DFT results

Formula & Space group & Case & Functional & Calculated excitation energy of the lowest bright exciton (using the G0W0 quasiparticle gap) [eV] \\
\hline
RbYO2 & P63/mmc & gap: G0W0 & the Bethe-Salpeter equation (on r2SCAN's bands, from G0W0's gap) & 5.69 \\
CsS$_{2}$O$_{3}$ & C2, no. 5 & gap: G0W0 & the Bethe-Salpeter equation (on r2SCAN's bands, from G0W0's gap) & 5.42 \\
Ta$_{4}$HgMg$_{7}$O$_{18}$ & P3, no. 143 & - & the Bethe-Salpeter equation (on r2SCAN's bands, from G0W0's gap) & 4.23 \\
VSbO4 & Cc & gap: G0W0 & the Bethe-Salpeter equation (on r2SCAN's bands, from G0W0's gap) & 2.78 \\
WNa$_{4}$O$_{5}$ & P$\bar{1}$, no. 2 & - & the Bethe-Salpeter equation (on r2SCAN's bands, from G0W0's gap) & 4.32 \\
CsRbBr6 & I422 & gap: G0W0 & the Bethe-Salpeter equation (on r2SCAN's bands, from G0W0's gap) & 3.42 \\
monoclinic zinc metasilicate pyroxene & - & - & the Bethe-Salpeter equation (on r2SCAN's bands, from G0W0's gap) & 6.59 \\
ordered Rb$_{0.5}$Li$_{0.5}$Cl & Cmcm, no. 63 & gap: G0W0 & the Bethe-Salpeter equation (on r2SCAN's bands, from G0W0's gap) & 7.46 \\
K2Al2As2O7 & R-3m & gap: G0W0 & the Bethe-Salpeter equation (on r2SCAN's bands, from G0W0's gap) & 5.87 \\
normal spinel dimagnesium titanate & - & gap: G0W0 & the Bethe-Salpeter equation (on r2SCAN's bands, from G0W0's gap) & 5.61 \\
Cs$_{2}$PbCl$_{6}$ (caesium hexachloroplumbate(IV)) & Fm$\bar{3}$m, no. 225 & gap: G0W0 & the Bethe-Salpeter equation (on r2SCAN's bands, from G0W0's gap) & 3.02 \\
HfNa$_{2}$Se$_{3}$ & C2/m, no. 12 & gap: G0W0 & the Bethe-Salpeter equation (on r2SCAN's bands, from G0W0's gap) & 3.06 \\